Calculated properties

Compound	Symmetry	Case	Theory	Remark	Result
monoclinic HfO2	P21/c	C on O's site next to F on O's site	HSE06	C_O–F_O(+5) may not be converged	net magnetic moment of the defect with charge +5 0 Bohr magnetons
bixbyite In2O3	Ia-3	Zn on In's site next to Zr on In's site	HSE06	-	net magnetic moment of the defect with charge +2 2 Bohr magnetons; net magnetic moment of the defect with charge +1 1 Bohr magnetons; net magnetic moment of the defect with charge 0 0 Bohr magnetons
h-BN	-	Mg-Be pair (Mg_B–Be_B)	HSE06	Be_B–Mg_B(-1) has rearranged away from the named sites	net magnetic moment of the defect with charge -1 1 Bohr magnetons
periclase (MgO)	-	Na-N pair (Na_Mg–N_O)	HSE06	N_O–Na_Mg(+4) may not be converged	net magnetic moment of the defect with charge +4 0 Bohr magnetons
wurtzite AlN	P63mc	Mg on Al's site next to Zr on Al's site	HSE06	-	net magnetic moment of the defect with charge +1 1 Bohr magnetons; net magnetic moment of the defect with charge 0 0 Bohr magnetons; net magnetic moment of the defect with charge -1 1 Bohr magnetons
monoclinic O2Zr	-	Y-Ca pair (Y_Zr–Ca_Zr)	HSE06	the host may rearrange around Ca_Zr–Y_Zr(0)	net magnetic moment of the defect with charge 0 1 Bohr magnetons